DFT results

## orthorhombic AlCdAsO in No. 29
r²SCAN results
unit cell volume (16 atoms): 301.6 Å³
volume per atom: 18.85 Å³

## trigonal Be7FeCr4 in No. 164
r²SCAN results
volume of the unit cell: 118.1 Å³
number of atoms in the cell: 12

## orthorhombic Ag8GeS6 in No. 33
GGA-PBE results
remark: it relaxed far from the starting structure
unit cell volume (Z = 4): 1252 Å³

## cubic HfAg3Te4 in No. 215
r²SCAN+rVV10 results
unit cell volume (Z = 1): 252.8 Å³
volume per atom: 31.60 Å³